Simulation summary

ErZr3Hg4 [Im-3m]
functional: r²SCAN
volume of the unit cell: 354.7 Å³
number of formula units Z: 2